Calculated properties

| Compound | Space group | Functional | Result |
|---|---|---|---|
| LiAg₃TiSeS₃ | #160 | PBEsol+U | unit-cell volume (hexagonal axes) 618.7 Å³; number of atoms in the cell 27 |
| Nb₅Mo₃ | #123 | HISS | unit-cell volume 134.1 Å³; number of atoms in the cell 8 |
| Al16P8I13Br11 | P1 | r²SCAN | unit-cell volume (48 atoms) 1488 Å³ |
| Ta₂Nb₃N₅ | #166 | PET-MAD-S 1.6 (machine-learned potential) | unit-cell volume (hexagonal axes) 323.2 Å³; number of formula units Z 3 |
| Hf₂AlC | #166 | OFR2 | unit-cell volume (hexagonal axes) 195.6 Å³; number of formula units Z 3 |
| ZnBeSe₂ | #31 | r²SCAN | unit-cell volume 317.6 Å³; number of atoms in the cell 16; volume per atom 19.85 Å³ |
| YNiO3 | Pnma | r²SCAN | unit-cell volume 210.2 Å³; number of atoms in the cell 20; volume per atom 10.51 Å³ |
| AgPd7S8 | P2/m | r²SCAN | unit-cell volume (16 atoms) 282.2 Å³ |